A neutral P vacancy in CuTa2(P2O7)3 [P21/c] (site 4e at 0.19 0.6 0.34, P-rich) was studied in r2SCAN, where its formation energy before relaxation equals 15.35 eV and its net moment change equals 3 μ_B.
Within r2SCAN, neutral V_C in rhombohedral B36CCa3Si9 [R3m] (C-rich chemical potentials) is found to have a formation energy before relaxation of 6.02 eV and a net moment change of 2 μ_B.
Within r2SCAN, a neutral Mg vacancy in YMgGa [P-62m] (Mg-rich) is found to have a formation energy before relaxation of 1.79 eV.
Within r2SCAN, neutral V_Pd in orthorhombic Pd2Si [Pnma] (4c site (0.14, 0.25, 0.57), under Pd-rich conditions) is found to have a formation energy before relaxation of 2.07 eV and a net moment change of 0.0 μ_B.
Neutral V_O in orthorhombic BaO7SrTa2 [Immm] (4h position, fractional coordinates 0, 0.21, 0.5, under oxygen-rich conditions) was studied in r2SCAN, where its formation energy before relaxation equals 6.75 eV and its net moment change equals 0.0 μ_B.
Neutral V_P in wurtzite BP (P-rich chemical potentials) was studied in r2SCAN, where its formation energy before relaxation equals 6.34 eV and its net moment change equals 1 μ_B.
Within r2SCAN, a neutral S vacancy in CaGa2S4 [Cccm] (site 8l at 0.23 0.92 0, S-rich) is found to have a formation energy before relaxation of 3.62 eV and a net moment change of 0.0 μ_B.
Neutral V_Al in orthorhombic Al2B24C [Pnn2] (2b site (0, 0.5, 0.31), under Al-rich conditions) was studied in r2SCAN (remark: Another defect let the crystal relax to a form that is 3 meV per atom lower, so the crystal may be unstable, though in a metal so small a gain may come from the sampling of k-points), where its formation energy before relaxation equals -4.01 eV.
Neutral V_O in hexagonal O11SrTa4 [P6322] (4f position, fractional coordinates 1/3, 2/3, 0.03, oxygen-rich environment) was studied in r2SCAN, where its formation energy before relaxation equals 5.98 eV and its net moment change equals 0.0 μ_B.
Within r2SCAN, a neutral Co vacancy in Co2GaAl [P4/mmm] (Co-rich) is found to have a formation energy before relaxation of 0.91 eV and a net moment change of 2 μ_B.
Neutral V_C in trigonal CHf2N4 [P-3m1] (C-rich chemical potentials) was studied in r2SCAN, where its formation energy before relaxation equals 8.29 eV and its net moment change equals 2 μ_B.
A neutral Al vacancy in MnAl12 [Im-3] (Al-rich) was studied in r2SCAN, where its formation energy before relaxation equals 1.43 eV and its net moment change equals 0.1 μ_B.
Within r2SCAN+rVV10, a neutral In vacancy in InAlAs2 [R3m] (In-rich) is found to have a formation energy before relaxation of 4.30 eV and a net moment change of 0.9 μ_B.
Within r2SCAN, neutral V_Se in ullmannite-type PdSbSe (Se-rich chemical potentials) is found to have a formation energy before relaxation of 2.03 eV and a net moment change of 0.0 μ_B.
A neutral N vacancy in AcNpN3 [R-3c] (N-rich) was studied in r2SCAN, where its formation energy before relaxation equals 2.57 eV.
Neutral V_Ge in tetragonal GeHfTe [P4/nmm] (Ge-rich chemical potentials) was studied in r2SCAN, where its formation energy before relaxation equals 2.03 eV.